First-principles data

Within r2SCAN+rVV10, tetragonal SrSbS$_2$F (P4/nmm) is found to have a distance to the next valence band of 0.00 eV.

Within r2SCAN+rVV10, tetragonal Ca$_2$Sb (I4/mmm) (calculated at 600 K) is found to have a median free path (heat carriers) of 10 nm, a median speed (heat carriers) of 2.5 km/s and a median lifetime (heat carriers) of 4.0 ps.

tetragonal La$_2$Ru$_3$RhSi$_4$ (P-4m2) was studied in r2SCAN, where its absorption of a small sphere in water (400 to 700 nm) equals 17 μm²/μm³ and its absorption of a small sphere in water (700 to 1350 nm) equals 7.4 μm²/μm³.

cubic MoNi$_2$ (Fd-3m) (cell parameters taken from NbNi$_2$) was studied in HSE06 (remark: doubtful), where its lowest optical phonon at the zone centre (negative if imaginary) equals 83.66 cm⁻¹.

Measurements on unstrained LiNbO3 (R3c) find a refractive index of 2.286 (single crystal, n0). ilmenite LiNbO$_3$ (+1% biaxial strain parallel to (0001), zero out-of-plane strain) was studied in HSE06+BSE, where its binding energy of the lowest direct exciton equals 1.016 eV, its energy of the lowest bright exciton equals 4.478 eV and its refractive index at 589 nm with excitons equals 2.215.

L12 PdCu$_3$ was studied in r2SCAN, where its vibrational free energy (50 K) equals 30 meV/atom, its vibrational free energy (100 K) equals 26 meV/atom, its vibrational free energy (200 K) equals 8 meV/atom, its vibrational free energy (298 K) equals -22 meV/atom, its vibrational free energy (600 K) equals -155 meV/atom and its vibrational free energy (1000 K) equals -392 meV/atom.

Within HSE06, HfFe4Au (F-43m) is found to have a lowest optical phonon at the zone centre (negative if imaginary) of 97.97 cm⁻¹.

Within HSE06, a Tb atom occupying a Sr lattice site in monoclinic SrGa$_2$O$_4$ (P2$_1$/c) (4e Wyckoff site, (x, y, z) = (0.2, 0.15, 0.2)) (remark: further charges may be stable; 4f levels left out) is found to have a transition level above valence band (+1/0) of 4.53 eV and a transition level below conduction band (+1/0) of 0.04 eV.

SrMg4Zn (Pmma) was studied in r2SCAN, where its shear modulus equals 18.0 GPa, its Young's modulus equals 45.8 GPa, its Poisson ratio equals 0.27, its density equals 2.71 g/cm³, its hydrostatic bulk modulus equals 33.5 GPa and its universal anisotropy index equals 3.3.

Within r2SCAN+rVV10, Rb3AsSe16 (Fd-3) is found to have an energy above hull of 0.0 meV/atom, a cohesive energy of 2.85 eV/atom and a density of 4.58 g/cm³.

orthorhombic Cu$_2$SiS$_2$Te (Imm2) was studied in HSE06, where its calculated smallest direct gap equals 1.921 eV.

Within HSE06, Ag3TiF9 (Cc) is found to have a sizes of the largest moments within atomic spheres (Ag) of 0.58 μB and a sizes of the largest moments within atomic spheres (F) of 0.19 μB.

Within r2SCAN, monoclinic NiFeS$_4$ (P2$_1$/c) is found to have a slowest magnon speed of 26 km/s.

Within r2SCAN shifted to the HSE06 gap, AlSnAsO6 (P-31c) is found to have an onset of direct absorption at 1 per μm of 3.85 eV, a calculated onset above band gap of 0.13 eV, an onset of direct absorption at 10 per μm of 6.25 eV, a direct absorption at 589 nm of 0.00 per μm and an efficiency of an ideal solar cell 0.5 μm thick by direct absorption of 0.2 %.

orthorhombic KAgNpS$_3$ (Cmcm) (calculated at 300 K) was studied in r2SCAN, where its median speed (heat carriers along the best direction) equals 1.5 km/s and its median lifetime (heat carriers along the best direction) equals 10 ps.

tetragonal Ca$_2$CuO$_2$I$_2$ (I4/mmm) was studied in HSE06, where its calculated least direct gap equals 2.52 eV and its calculated band gap with spin-orbit coupling equals 2.50 eV.